{"compound": "tetragonal TlInSe2", "method": "HSE06 hybrid DFT", "theoretical least direct gap [eV]": 1.24, "theoretical band gap with spin-orbit coupling [eV]": 1.04, "density [g/cm³]": 6.80, "energy above competing phases [meV/atom]": -49, "observed": "smallest direct gap 1.36 eV (TlSe type, single crystal, forbidden direct transition fit, optical absorption), band gap 1.2 eV (indirect), density 7.18 g/cm³ (tetragonal, single crystal, 293 K)"}
{"compound": "Cu3PS4", "space_group": "Pmn21", "system": "on the r2SCAN structure", "method": "LC-ωPBE", "theoretical least direct gap [eV]": 7.28}
{"compound": "ordered Ge0.3125Si0.6875", "space_group": "P1", "method": "HSE06 hybrid DFT", "theoretical least direct gap [eV]": 1.41, "theoretical band gap with spin-orbit coupling [eV]": 1.04}
{"compound": "Gd5AgS8", "space_group": "I-4", "method": "HSE06 hybrid DFT", "theoretical least direct gap [eV]": 2.74}
{"compound": "At2Cl", "space_group": "C2", "method": "r2SCAN+rVV10", "theoretical least direct gap [eV]": 1.60, "theoretical band gap with spin-orbit coupling [eV]": 0.66, "theoretical least direct gap with spin-orbit coupling [eV]": 0.95}
{"compound": "BaFeCd2H8", "space_group": "P-3m1", "method": "r2SCAN meta-GGA", "theoretical least direct gap [eV]": 1.82}
{"compound": "MgPH", "space_group": "P4/nmm", "method": "HSE06 hybrid DFT", "theoretical least direct gap [eV]": 1.77}
{"compound": "Rb6CdF8", "space_group": "Fm-3m", "method": "HSE06 hybrid DFT", "theoretical least direct gap [eV]": 6.51, "theoretical band gap with spin-orbit coupling [eV]": 6.47}
{"compound": "RbGaGe4Se10", "space_group": "I-4", "method": "HSE06 hybrid DFT", "theoretical least direct gap [eV]": 2.89, "theoretical band gap with spin-orbit coupling [eV]": 2.71}
{"compound": "RbAlBP2O8(OH)", "space_group": "P21/c", "method": "HSE06 hybrid DFT", "theoretical least direct gap [eV]": 7.24, "theoretical band gap with spin-orbit coupling [eV]": 7.24}
{"compound": "ordered MgSiAs0.5P1.5", "space_group": "C2", "method": "HSE06 hybrid DFT", "theoretical least direct gap [eV]": 1.93, "theoretical band gap with spin-orbit coupling [eV]": 1.92}
{"compound": "C20H18N2O8", "space_group": "P-1", "method": "HSE06 hybrid DFT", "theoretical least direct gap [eV]": 3.34, "theoretical band gap with spin-orbit coupling [eV]": 3.20}
{"compound": "C4H10O2SSn", "space_group": "Pnma", "method": "HSE06 hybrid DFT", "theoretical least direct gap [eV]": 5.22, "theoretical band gap with spin-orbit coupling [eV]": 5.22, "theoretical least direct gap with spin-orbit coupling [eV]": 5.22}
{"compound": "Tl3La2BiSe6", "space_group": "C2/m", "method": "HSE06 hybrid DFT", "theoretical least direct gap [eV]": 2.12, "theoretical band gap with spin-orbit coupling [eV]": 0.94, "theoretical least direct gap with spin-orbit coupling [eV]": 1.64}
{"compound": "LiGdSe2", "space_group": "R-3m", "method": "r2SCAN meta-GGA", "theoretical least direct gap [eV]": 2.01}
{"compound": "Na4PoSe", "space_group": "P4/mmm", "method": "HSE06 hybrid DFT", "theoretical least direct gap [eV]": 2.17, "theoretical band gap with spin-orbit coupling [eV]": 1.51, "theoretical least direct gap with spin-orbit coupling [eV]": 1.51}
{"compound": "C14H18Cl3NO2S", "space_group": "P21", "method": "HSE06 hybrid DFT", "theoretical least direct gap [eV]": 4.83, "theoretical band gap with spin-orbit coupling [eV]": 4.83}
{"compound": "ordered ZnTe0.2Se0.8", "space_group": "I-4m2", "method": "GW (G0W0@r2SCAN)", "theoretical least direct gap [eV]": 2.36, "quasiparticle weight at valence top": 0.78, "quasiparticle weight at conduction bottom": 0.81, "theoretical band gap with spin-orbit coupling [eV]": 2.16, "theoretical least direct gap with spin-orbit coupling [eV]": 2.16}
{"compound": "BaBiO3", "space_group": "R3", "method": "HSE06 hybrid DFT", "theoretical least direct gap [eV]": 2.85, "theoretical band gap with spin-orbit coupling [eV]": 2.74, "theoretical least direct gap with spin-orbit coupling [eV]": 2.81}
{"compound": "C2H4N4O2S2", "space_group": "P21/c", "method": "HSE06 hybrid DFT", "theoretical least direct gap [eV]": 4.27, "theoretical band gap with spin-orbit coupling [eV]": 4.25}
{"compound": "Ga2SiS5", "space_group": "Pc", "method": "r2SCAN+rVV10", "theoretical least direct gap [eV]": 2.30}
{"compound": "Zr2ON2", "space_group": "P1", "method": "HSE06 hybrid DFT", "theoretical least direct gap [eV]": 2.95, "theoretical band gap with spin-orbit coupling [eV]": 2.87}
{"compound": "HgBe2Te3", "space_group": "Cc", "method": "HSEsol", "theoretical least direct gap [eV]": 2.31, "density [g/cm³]": 6.59}
{"compound": "ordered Cs1.5Rb0.5AgSb", "space_group": "Pm", "method": "HSE06 hybrid DFT", "theoretical least direct gap [eV]": 1.69, "theoretical band gap with spin-orbit coupling [eV]": 1.68, "theoretical least direct gap with spin-orbit coupling [eV]": 1.68}
{"compound": "LuBiO3", "space_group": "C2/c", "method": "GW (G0W0@r2SCAN)", "theoretical least direct gap [eV]": 4.80, "quasiparticle weight at valence top": 0.77, "quasiparticle weight at conduction bottom": 0.82, "theoretical band gap with spin-orbit coupling [eV]": 4.30, "theoretical least direct gap with spin-orbit coupling [eV]": 4.44}
{"compound": "Ra2GaGeN", "space_group": "P21/m", "method": "HSE06 hybrid DFT", "theoretical least direct gap [eV]": 0.75, "theoretical band gap with spin-orbit coupling [eV]": 0.48, "theoretical least direct gap with spin-orbit coupling [eV]": 0.74}
{"compound": "CaCl2·H2O", "space_group": "Pnma", "method": "HSE06 hybrid DFT", "theoretical least direct gap [eV]": 6.75, "theoretical band gap with spin-orbit coupling [eV]": 6.74}
{"compound": "Li2ZrGeS4", "space_group": "P2/m", "method": "HSE06 hybrid DFT", "theoretical least direct gap [eV]": 0.70, "theoretical band gap with spin-orbit coupling [eV]": 0.48, "theoretical least direct gap with spin-orbit coupling [eV]": 0.70}
{"compound": "Ag2HgSiSeS3", "space_group": "Pc", "method": "r2SCANh", "theoretical least direct gap [eV]": 1.88, "theoretical band gap with spin-orbit coupling [eV]": 1.87, "density [g/cm³]": 5.56, "energy above competing phases [meV/atom]": 20}
{"compound": "FrZnCmS3", "space_group": "Cmcm", "method": "HSE06 hybrid DFT", "theoretical least direct gap [eV]": 3.59, "theoretical band gap with spin-orbit coupling [eV]": 3.41}
{"compound": "NiCO3", "space_group": "R-3c", "method": "vdW-DF-cx", "theoretical least direct gap [eV]": 1.56}
{"compound": "SrCuScTe3", "space_group": "Cmcm", "method": "HSE06+D3", "theoretical least direct gap [eV]": 1.13, "theoretical band gap with spin-orbit coupling [eV]": 0.52, "density [g/cm³]": 6.18, "energy above competing phases [meV/atom]": -32}